First-principles data

| compound | symmetry | functional | result |
|---|---|---|---|
| CdTe | Pbca | r2SCAN + SOC | hole-band spin splitting 0.00 meV; linear spin-splitting coefficient for holes 0.00 eV Å; conduction band spin-splitting energy 0.00 meV; spin-splitting parameter α of the conduction band 0.00 eV Å |
| C13H8BrN3O | P-1 | r2SCAN + SOC | hole-band spin splitting 0.00 meV; linear spin-splitting coefficient for holes 0.00 eV Å; conduction band spin-splitting energy 0.00 meV; spin-splitting parameter α of the conduction band 0.00 eV Å |
| BrCl2NaSn | P21/m, #11 | r2SCAN + SOC | hole-band spin splitting 0.00 meV; linear spin-splitting coefficient for holes 0.00 eV Å; conduction band spin-splitting energy 0.00 meV; spin-splitting parameter α of the conduction band 0.00 eV Å |
| Ga2Se2Te2Zn | C2, #5 | r2SCAN + SOC | hole-band spin splitting 0.00 meV; linear spin-splitting coefficient for holes 0.14 eV Å; conduction band spin-splitting energy 6 meV; spin-splitting parameter α of the conduction band 0.30 eV Å |
| B2LiO6P | C2/c, #15 | r2SCAN + SOC | hole-band spin splitting 0.00 meV; linear spin-splitting coefficient for holes 0.00 eV Å; conduction band spin-splitting energy 0.00 meV; spin-splitting parameter α of the conduction band 0.00 eV Å |
| ClIMg | P21/m, #11 | r2SCAN + SOC | hole-band spin splitting 0.00 meV; linear spin-splitting coefficient for holes 0.00 eV Å; conduction band spin-splitting energy 0.00 meV; spin-splitting parameter α of the conduction band 0.00 eV Å |
| RbTlBeF4 | P21/m | r2SCAN + SOC | hole-band spin splitting 0.00 meV; linear spin-splitting coefficient for holes 0.00 eV Å; conduction band spin-splitting energy 0.00 meV; spin-splitting parameter α of the conduction band 0.00 eV Å |
| C10H18N2O8Zn | P21/c | r2SCAN + SOC | hole-band spin splitting 0.00 meV; linear spin-splitting coefficient for holes 0.00 eV Å; conduction band spin-splitting energy 0.00 meV; spin-splitting parameter α of the conduction band 0.00 eV Å |
| AuF8K5 | I-4, #82 | r2SCAN + SOC | hole-band spin splitting 27 meV; conduction band spin-splitting energy 0.00 meV |
| Cu2Se2Sr | Fddd, #70 | r2SCAN + SOC | hole-band spin splitting 0.00 meV; linear spin-splitting coefficient for holes 0.00 eV Å; conduction band spin-splitting energy 0.00 meV; spin-splitting parameter α of the conduction band 0.00 eV Å |
| thallium uranate | I4/mmm, #139 | r2SCAN + SOC | hole-band spin splitting 0.00 meV; linear spin-splitting coefficient for holes 0.00 eV Å; conduction band spin-splitting energy 0.00 meV; spin-splitting parameter α of the conduction band 0.00 eV Å |
| Cs2GeSSe2 | C2/m, #12 | r2SCAN + SOC | hole-band spin splitting 0.00 meV; linear spin-splitting coefficient for holes 0.00 eV Å; conduction band spin-splitting energy 0.00 meV; spin-splitting parameter α of the conduction band 0.00 eV Å |
| apatite-type Ba10O24P6S | - | r2SCAN + SOC | hole-band spin splitting 0.00 meV; linear spin-splitting coefficient for holes 0.00 eV Å; conduction band spin-splitting energy 0.00 meV; spin-splitting parameter α of the conduction band 0.00 eV Å |
| Cu2MoSe4 | I-42m, #121 | r2SCAN + SOC | hole-band spin splitting 0.00 meV; linear spin-splitting coefficient for holes 0.13 eV Å; conduction band spin-splitting energy 0.00 meV; spin-splitting parameter α of the conduction band 0.11 eV Å |
| Rb3CoO4 | Imm2 | r2SCAN + SOC | hole-band spin splitting 0.00 meV; conduction band spin-splitting energy 1 meV |
| Rb3Li2GaMo4O16 | I-42d | r2SCAN + SOC | hole-band spin splitting 0.00 meV; conduction band spin-splitting energy 0.00 meV |